According to PBE, trigonal Re6V2Zr3Hf in P3m1, No. 156 has a unit cell volume of 206.9 Å³ and a number of formula units Z of 1. At the r2SCAN level, tetragonal CdHgTe2 in I-42d, No. 122 shows a cell volume of 565.9 Å³ and a number of formula units Z of 4. According to r2SCAN, monoclinic Al4PtNi7 in Pm, No. 6 has a unit cell volume (Z = 1) of 140.4 Å³. At the r²SCAN+rVV10 level, K3Au3Bi2 in R-3m shows a volume of the conventional unit cell (hexagonal axes) of 720.7 Å³ and a number of formula units Z of 3. According to HSE06, rhombohedral ZnAu2PdY4 in R-3m, No. 166 has a conventional cell volume (hexagonal axes) of 546.5 Å³ and a number of formula units Z of 3. According to optB88-vdW, orthorhombic Al9TiTa2 in Fmmm, No. 69 has a cell volume of 764.2 Å³ and a number of formula units Z of 4. At the r2SCAN level, SnSi5C6 in P-4m2 shows a unit cell volume (Z = 1) of 134.0 Å³. According to r²SCAN+D3(BJ)-ATM, hexagonal InZr3 in P63/mmc, No. 194 has a unit cell volume of 177.6 Å³, a number of formula units Z of 2 and a volume per atom of 22.20 Å³. According to r²SCAN+D3(BJ), C2H9N5O7 in P-1 has a unit cell volume of 379.1 Å³ and a number of formula units Z of 2. At the PBE level, TiNbO4 in Pmn21 shows a unit cell volume of 136.2 Å³ and a number of atoms in the cell of 12. According to r2SCAN, hexagonal Ga3Ir2NiTh3 in P-62m, No. 189 has a cell volume of 181.4 Å³ and a number of atoms in the cell of 9. According to r2SCAN, tetragonal AlCaN in P4/nmm, No. 129 has a volume of the unit cell (Z = 2) of 95.76 Å³. At the PBEsol level, BeWO4 in F-43m shows a unit cell volume (24 atoms) of 480.3 Å³. According to PBEsol, MgGaB4 in Immm has a unit cell volume of 111.8 Å³, a number of formula units Z of 2 and a volume per atom of 9.319 Å³. At the r²SCAN+rVV10 level, LiSbTe2 in R-3m shows a volume of the unit cell (hexagonal axes) of 337.0 Å³ and a number of atoms in the cell of 12. According to r2SCAN, tetragonal AgBa2O4 in I4/mmm, No. 139 has a unit cell volume (14 atoms) of 226.3 Å³. According to vdW-DF2, Cr5Ge3 in I4/mcm has a unit cell volume (32 atoms) of 457.9 Å³. According to PET-OMat-S (machine-learned potential), monoclinic Al3Zn6Sr3SiGe2 in C2, No. 5 has a volume of the unit cell (30 atoms) of 614.7 Å³. At the PBE level, cubic AlAg2Mg in Fm-3m, No. 225 shows a unit cell volume (16 atoms) of 277.1 Å³ and a volume per atom of 17.32 Å³. According to MACE-MPA-0 (machine-learned potential), α2-trititanium aluminide has a conventional cell volume of 132.8 Å³ and a number of atoms in the cell of 8. At the PBEsol level, Al in Ia-3 shows a cell volume V (16 atoms) of 369.9 Å³. According to r2SCAN, FeRh4ZnSnPb in I-4m2 has a unit cell volume of 491.4 Å³ and a number of formula units Z of 4. According to AM05, Cs2Rb4Au6SbAs3 in Pm has a volume of the conventional unit cell of 508.8 Å³ and a number of formula units Z of 1. At the SG4 level, rhombohedral HgZn3Sr4O8 in R-3m, No. 166 shows a volume of the unit cell (hexagonal axes) of 917.2 Å³, a number of formula units Z of 3 and a volume per atom of 19.11 Å³.